Simulation summary

## Cs2AlP3O10 [P21/c, no. 14]
r2SCAN results
hull distance: 0.0 meV atom⁻¹
cohesive energy: 5.35 eV per atom
mass per unit volume: 3.46 g/cm³

## InScGaAl2N5 [Cm]
GW (G₀W₀@r²SCAN) results
computed energy band gap: 3.36 eV